Fr3MnCl5 (I4/mcm, No. 140) / r2SCAN+U+rVV10 / distance to the convex hull: 17 meV atom⁻¹ / density: 4.68 g/cc / spin-orbit-corrected formation energy per atom: -2.053 eV atom⁻¹
CaNH (Pnma, No. 62) / r²SCAN / distance to the convex hull: 0.0 meV atom⁻¹ / energy of cohesion: 3.99 eV atom⁻¹ / density: 2.48 g/cc
FeSbSe (P21/c) / r²SCAN / distance to the convex hull: 137 meV atom⁻¹ / energy of cohesion: 3.38 eV atom⁻¹ / density: 7.90 g/cc / spin-orbit-corrected formation energy per atom: -0.135 eV atom⁻¹; vs observed: density 7.65 g/cm³ (arsenopyrite type, 298 K, X-ray density)
CsSnIO6 (P312, No. 149) / r²SCAN / distance to the convex hull: 45 meV atom⁻¹ / energy of cohesion: 3.62 eV atom⁻¹ / density: 4.74 g/cc / spin-orbit-corrected formation energy per atom: -1.136 eV atom⁻¹
YZn3N3 (P6_3/mmc, No. 194) / r²SCAN / distance to the convex hull: 0.0 meV atom⁻¹ / energy of cohesion: 3.89 eV atom⁻¹ / density: 6.30 g/cc
Gd4VO4Se4 (C2/m) / r²SCAN / distance to the convex hull: 0.0 meV atom⁻¹ / energy of cohesion: 6.02 eV atom⁻¹ / density: 6.95 g/cc
AgCu2F4 (C2/c) / r2SCAN+U / distance to the convex hull: 140 meV atom⁻¹ / density: 5.95 g/cc
Na2GaRhO4 (P2/m, No. 10) / r²SCAN / distance to the convex hull: 2 meV atom⁻¹ / energy of cohesion: 4.43 eV atom⁻¹ / density: 5.59 g/cc
C15H12N2O6 (P-1, No. 2) / r2SCAN+rVV10 / distance to the convex hull: 339 meV atom⁻¹ / energy of cohesion: 5.10 eV atom⁻¹ / density: 1.63 g/cc
C8H20Br4N2Pb (P21/c) / r2SCAN+rVV10 / distance to the convex hull: 46 meV atom⁻¹ / energy of cohesion: 3.99 eV atom⁻¹ / density: 2.81 g/cc / spin-orbit-corrected formation energy per atom: -0.352 eV atom⁻¹
CuPaS3 (Cmcm, No. 63) / r²SCAN / distance to the convex hull: 0.0 meV atom⁻¹ / energy of cohesion: 5.19 eV atom⁻¹ / density: 6.46 g/cc / spin-orbit-corrected formation energy per atom: -1.369 eV atom⁻¹
Cs2KGaCl6 (Fm-3m, No. 225) / r2SCAN+rVV10 / distance to the convex hull: 16 meV atom⁻¹ / energy of cohesion: 3.35 eV atom⁻¹ / density: 3.28 g/cc
Ba2Nd2Co4O11 (Pmmm, No. 47) / r²SCAN (remark: 4f levels left out) / distance to the convex hull: 26 meV atom⁻¹ / density: 6.85 g/cc / net magnetisation without the 4f contribution: 0.00 μB per formula unit
ZnInGaSe2S2 (C2, No. 5) / r²SCAN / distance to the convex hull: 18 meV atom⁻¹ / energy of cohesion: 3.33 eV atom⁻¹ / density: 4.59 g/cc
InWO4 (P2_1/c, No. 14) / r2SCAN+U / distance to the convex hull: 38 meV atom⁻¹ / density: 8.29 g/cc
MgGa2TeS6 (C2/c, No. 15) / r²SCAN / distance to the convex hull: 72 meV atom⁻¹ / energy of cohesion: 3.43 eV atom⁻¹ / density: 3.69 g/cc / spin-orbit-corrected formation energy per atom: -0.683 eV atom⁻¹
SrAc2Se4 (I-42d) / r2SCAN+rVV10 / distance to the convex hull: 0.0 meV atom⁻¹ / energy of cohesion: 5.33 eV atom⁻¹ / density: 7.01 g/cc / spin-orbit-corrected formation energy per atom: -2.407 eV atom⁻¹
FrBaAsSe4 (P21/m) / r2SCAN+rVV10 / distance to the convex hull: 0.0 meV atom⁻¹ / density: 5.21 g/cc / spin-orbit-corrected formation energy per atom: -1.156 eV atom⁻¹
VSbSe4 (C2/m) / r2SCAN+rVV10 / distance to the convex hull: 14 meV atom⁻¹ / energy of cohesion: 3.63 eV atom⁻¹ / density: 5.55 g/cc / spin-orbit-corrected formation energy per atom: -0.533 eV atom⁻¹
FrSr2Ta3O10 (P4/mmm, No. 123) / r²SCAN / distance to the convex hull: 0.0 meV atom⁻¹ / density: 7.55 g/cc / spin-orbit-corrected formation energy per atom: -3.178 eV atom⁻¹
Rb3CrV2O8 (P-3m1, No. 164) / r2SCAN+U / distance to the convex hull: 14 meV atom⁻¹ / density: 4.09 g/cc
MgVP4O12 (C2/c) / r2SCAN+U / distance to the convex hull: 8 meV atom⁻¹ / density: 2.99 g/cc
AgMn(SeO4)2 (C2/m, No. 12) / r²SCAN / distance to the convex hull: 67 meV atom⁻¹ / energy of cohesion: 3.72 eV atom⁻¹ / density: 4.62 g/cc
Ca2SnSe4 (Pnma, No. 62) / r2SCAN+rVV10 / distance to the convex hull: 37 meV atom⁻¹ / energy of cohesion: 4.16 eV atom⁻¹ / density: 4.07 g/cc / spin-orbit-corrected formation energy per atom: -1.486 eV atom⁻¹